| crystal | symmetry | method | remark | result |
|---|---|---|---|---|
| cubic Co8 Ga3 Ta5 | Pm-3m, #221 | DFT-r2SCAN | - | magnetic moment 9.99 μB per formula unit |
| cubic Hf8 Os7 Re1 | Pm-3m, #221 | DFT-r2SCAN | - | magnetic moment per formula unit 0.00 μB |
| trigonal C1 Hf2 Sn2 | P-3m1, #164 | DFT-r2SCAN | the magnetic order is undecided | magnetic moment per formula unit 0.33 μB |
| monoclinic Co4 Ga3 Hf2 | C2/m, #12 | DFT-PBEsol | other calculations of this phase find no net moment | magnetic moment 1.02 μB/formula unit |
| rhombohedral Pr1 Rb1 Te2 | R-3m, #166 | mBEEF | other calculations of this phase find no net moment | magnetic moment 2.0 μB/formula unit |
| PoTe | P-3m1 | r2SCAN+rVV10 | - | net magnetic moment 0.00 μB per formula unit |
| FeNi2ReO6 | R3 | PBE+U | another spin order may be lower | magnetic moment 3.0 μB/formula unit |
| hexagonal Co3 Rh5 | P6₃/mmc, #194 | DFT-r2SCAN | - | magnetic moment per formula unit 0.00 μB |
| LaThN2Cl | P3m1 | r2SCANh | - | magnetic moment 0.00 μB/formula unit |
| Cs4MnFe3O8 | P-4 | DFT-HSE06 | - | net moment 1.00 μB/formula unit |
| rhombohedral K1 La1 O2 | R-3m, #166 | DFT-HSE06 | - | magnetic moment 0.00 μB per formula unit |
| triclinic C1 Ca16 F7 N8 | P-1, #2 | DFT-HSE06 | - | net magnetic moment 0.00 μB per formula unit |
| monoclinic C2 Cr1 Fe1 Na6 O14 Si2 | Pm, #6 | BEEF-vdW | not the ground state | total spin moment per formula unit 8.00 μB |
| rhombohedral La2 Mg1 O6 Sn1 | R-3, #148 | DFT-r2SCAN | - | magnetic moment per formula unit 0.00 μB |
| trigonal Fe1 K1 Mn2 O6 | P-31m, #162 | r2SCAN+U | the magnetic order is undecided | net magnetic moment per f.u. 1.0 μB |
| tetragonal Cr1 F6 Fe1 Rb1 | I-4m2, #119 | r2SCAN+U | - | net magnetic moment 7.00 μB per formula unit |
| hexagonal Cr1 Mo2 N1 | P6₃/mmc, #194 | mBEEF | another spin order may be lower | net moment 2.66 μB/formula unit |
| monoclinic Ce1 K3 La2 Se6 | C2/m, #12 | r2SCAN+rVV10 | - | total magnetic moment 1.00 μB per formula unit |
| trigonal Gd1 Nb1 V4 | P-3m1, #164 | PBE+U | another spin order may be lower | magnetic moment 7.35 μB per formula unit |
| monoclinic O32 Sr3 V12 Zn1 | Cm, #8 | DFT-HSE06 | the magnetic order is undecided | net moment 4.00 μB/formula unit |
| tetragonal Au2 Co1 Pd1 | P4/mmm, #123 | vdW-DF | another spin order may be lower | magnetic moment 1.96 μB per formula unit |
| rhombohedral Bi3 Ga2 In4 | R-3m, #166 | DFT-r2SCAN | - | magnetic moment 0.00 μB per formula unit |
| Cu3FeS4 | P3m1 | DFT-HSE06 | the magnetic order is undecided | total spin moment 0.1 μB per formula unit |
| tetragonal Ag4 Ca1 Y3 | P4/mmm, #123 | r2SCAN+rVV10 | - | total spin moment 0.00 μB/formula unit |